Simulation summary

B2 IrAl in Pm-3m was studied in r2SCAN+SOC (remark: The undoped crystal's own electrons and holes change the coefficient by 10 μV/K or more up to 10²¹ per cm³ at 300 K, up to 10²¹ at 600 K and up to 10²¹ at 900 K, and the second set's often at heavier doping and lower temperature too. Those values, of which some even have their sign reversed, hang on the overlap, and on giving electrons and holes the same relaxation time. HSE06 gives these bands no gap), where its thermoelectric power of the undoped crystal at 300 K equals -3 uV/K, its thermoelectric power of the undoped crystal at 600 K equals -6 uV/K and its thermoelectric power of the undoped crystal at 900 K equals -10 uV/K. CaV2O6 in P-31m was studied in r2SCAN+SOC, where its hole-band spin splitting equals 0.00 meV, its valence-band spin-splitting constant equals 0.00 eV Å, its SOC-induced conduction-band spin splitting equals 0.00 meV and its spin-splitting coefficient αCB equals 0.00 eV Å.